DFT results

Task: estimate the r2SCAN+D3(BJ) result for phosphorus(III) iodide (PI<sub>3</sub>) (space group P6<sub>3</sub>, #173).
Answer: volume of the unit cell (Z = 2) 322.7 Å³

Task: estimate the GGA-PBEsol result for MoW5Ru2C2N2 (space group C2).
Answer: volume of the unit cell 284.5 Å³, number of formula units Z 2 and volume per atom 11.85 Å³

Q: What does LDA give for PdAg (space group Pmmn, #59)?
A: The volume of the unit cell is 60.21 Å³ and the number of atoms in the cell is 4.

Task: estimate the LDA+U result for Sr<sub>3</sub>MgO (space group Pm-3m, #221).
Answer: volume of the unit cell 138.0 Å³ and number of formula units Z 1

Q: What does GGA-PBEsol give for Hf3PO (space group Cmcm)?
A: The volume of the unit cell (20 atoms) is 301.1 Å³.

Q: What does PET-MAD-S 1.6 (machine-learned potential) give for Ca<sub>2</sub>CdTe<sub>3</sub> (space group P-3m1, #164)?
A: The volume of the unit cell (6 atoms) is 185.9 Å³.

Task: estimate the r²SCAN result for RaSrPdF<sub>6</sub> (space group Aea2, #41).
Answer: volume of the unit cell 630.4 Å³ and number of atoms in the cell 36

Q: What does r²SCAN give for SrGe<sub>6</sub>N<sub>8</sub> (space group Imm2, #44)?
A: The volume of the unit cell is 408.0 Å³, the number of formula units Z is 2 and the volume per atom is 13.60 Å³.

Task: estimate the HSEsol result for AgGaSi2P4 (space group Pm).
Answer: volume of the unit cell (8 atoms) 154.0 Å³

Task: estimate the r²SCAN result for barium manganese carbonate (BaMn(CO<sub>3</sub>)<sub>2</sub>) (space group R-3c, #167).
Answer: volume of the unit cell (hexagonal axes) 774.0 Å³ and number of formula units Z 6

Q: What does r²SCAN give for magnesium germanium diarsenide (MgGeAs<sub>2</sub>) (space group Pna2<sub>1</sub>, #33)?
A: The volume of the unit cell is 395.8 Å³, the number of atoms in the cell is 16 and the volume per atom is 24.74 Å³.

Task: estimate the PBE+D3(BJ)-ATM result for YbO (space group Fm-3m).
Answer: volume of the unit cell (8 atoms) 108.8 Å³

Task: estimate the r²SCAN result for Cr4Ga (space group I4/m).
Answer: volume of the unit cell (Z = 2) 117.9 Å³ and volume per atom 11.79 Å³

Task: estimate the GGA-PBEsol result for Ta<sub>3</sub>SiGe<sub>4</sub> (space group P-43m, #215).
Answer: volume of the unit cell 191.0 Å³, number of atoms in the cell 8 and volume per atom 23.87 Å³

Q: What does HSE06 give for MgAlPS (space group P3m1, #156)?
A: The volume of the unit cell (Z = 1) is 86.32 Å³ and the volume per atom is 21.58 Å³.

Task: estimate the GGA-PBEsol result for Nb<sub>2</sub>RuAg (space group P4/mmm, #123).
Answer: volume of the unit cell 65.09 Å³, number of atoms in the cell 4 and volume per atom 16.27 Å³

Task: estimate the r²SCAN result for UIr3B2 (space group P6/mmm).
Answer: volume of the unit cell 81.18 Å³ and number of atoms in the cell 6

Q: What does PET-OMAD-S (machine-learned potential) give for RuIr<sub>3</sub> (space group Pm-3m, #221)?
A: The volume of the unit cell is 55.44 Å³, the number of atoms in the cell is 4 and the volume per atom is 13.86 Å³.

Task: estimate the LDA result for Nb<sub>2</sub>Mo<sub>2</sub>Se<sub>6</sub>TeS (space group P3m1, #156).
Answer: volume of the unit cell 244.9 Å³ and number of formula units Z 1

Q: What does r2SCAN+rVV10 give for Y2NCl3 (space group Ibam)?
A: The volume of the unit cell is 511.7 Å³ and the number of atoms in the cell is 24.

Q: What does r²SCAN give for In<sub>2</sub>AlPAs<sub>2</sub> (space group I-4m2, #119)?
A: The volume of the unit cell (12 atoms) is 306.7 Å³ and the volume per atom is 25.56 Å³.

Q: What does PET-OMAD-S+D3(BJ) (machine-learned potential) give for B3 aluminium antimonide?
A: The volume of the unit cell is 225.5 Å³ and the number of formula units Z is 4.

Q: What does r²SCAN give for BaPtSn2Si (space group I4mm)?
A: The volume of the unit cell is 244.3 Å³, the number of formula units Z is 2 and the volume per atom is 24.43 Å³.

Q: What does MACE-MPA-0 (machine-learned potential) give for ZrRhCuSi<sub>2</sub> (space group F222, #22)?
A: The volume of the unit cell (Z = 4) is 296.7 Å³.

Task: estimate the PET-OMAD-S+D3(BJ) (machine-learned potential) result for ScIn<sub>2</sub>AlN<sub>4</sub> (space group Cm, #8).
Answer: volume of the unit cell (16 atoms) 216.3 Å³

Task: estimate the r2SCAN+rVV10 result for cubic perovskite CaNbO<sub>3</sub>.
Answer: volume of the unit cell (Z = 1) 63.43 Å³

Task: estimate the r²SCAN result for K<sub>3</sub>CmV<sub>2</sub>O<sub>8</sub> (space group P2<sub>1</sub>/m, #11).
Answer: volume of the unit cell 439.3 Å³ and number of atoms in the cell 28

Task: estimate the r2SCAN+U result for MnHfF6 (space group R-3).
Answer: volume of the unit cell (hexagonal axes, Z = 3) 388.6 Å³

Q: What does r²SCAN give for Rb3Sb2Br9 (space group P-3m1)?
A: The volume of the unit cell is 520.4 Å³ and the number of atoms in the cell is 14.

Q: What does GGA-PBEsol give for L12 Ni<sub>3</sub>Ge?
A: The volume of the unit cell (Z = 1) is 43.80 Å³.

Task: estimate the PET-OMat-S (machine-learned potential) result for YOs2P2 (space group I4/mmm).
Answer: volume of the unit cell (Z = 2) 159.8 Å³ and volume per atom 15.98 Å³

Task: estimate the PET-OMat-S (machine-learned potential) result for HfPdCuIn (space group F-43m).
Answer: volume of the unit cell 274.7 Å³, number of atoms in the cell 16 and volume per atom 17.17 Å³